[DFT (r2SCAN)] Zn3Ga12Al in P-1: energy above hull (E_hull) = 104 meV per atom, cohesive energy = 2.53 eV atom⁻¹, density of states at the Fermi energy = 0.30 per eV per atom, bare linear specific-heat coefficient γb = 11.2 mJ/(mol K²), ρ = 6.29 g/cm^3
[DFT (r2SCAN)] Co3InSnS2 in R-3m: vibrational entropy at 50 K = 18.9 J/(mol K), vibrational entropy at 100 K = 63.0 J/(mol K), vibrational entropy at 200 K = 143.5 J/(mol K), vibrational entropy at 298 K = 202.3 J/(mol K), vibrational entropy at 600 K = 317.8 J/(mol K), vibrational entropy at 1000 K = 405.3 J/(mol K)
[DFT (r2SCAN)] SrAgSn in Imm2: energy above hull (E_hull) = 0.0 meV per atom, cohesive energy = 3.22 eV atom⁻¹, density of states at the Fermi energy = 0.33 per eV per atom, bare linear specific-heat coefficient γb = 2.31 mJ/(mol K²), ρ = 6.38 g/cm^3, formation energy with SOC = -0.579 eV atom⁻¹
[PBEsol+DMFT] PdCN2 in Cmcm, on the lattice of NiCN2: γel = 2.408 mJ/(mol K²)
[PBEsol+DMFT] Hf3Ru4Sb in R-3m: γel = 19.136 mJ/(mol K²)
[DFT (r2SCAN)] Pd2Pt2Cu in Immm: energy above hull (E_hull) = 28 meV per atom, cohesive energy = 4.76 eV atom⁻¹, density of states at the Fermi energy = 1.24 per eV per atom, bare linear specific-heat coefficient γb = 14.55 mJ/(mol K²), ρ = 15.31 g/cm^3, formation energy with SOC = -0.071 eV atom⁻¹
[DFT (r2SCAN)] RuCu5Zn6 in Immm: energy above hull (E_hull) = 33 meV per atom, cohesive energy = 2.97 eV atom⁻¹, density of states at the Fermi energy = 0.32 per eV per atom, bare linear specific-heat coefficient γb = 9.1 mJ/(mol K²), ρ = 8.87 g/cm^3
[DFT (r2SCAN)] CuAl2-type Ta2Ni: vibrational entropy at 50 K = 9.9 J/(mol K), vibrational entropy at 100 K = 34.8 J/(mol K), vibrational entropy at 200 K = 75.6 J/(mol K), vibrational entropy at 298 K = 102.9 J/(mol K), vibrational entropy at 600 K = 153.6 J/(mol K), vibrational entropy at 1000 K = 191.4 J/(mol K)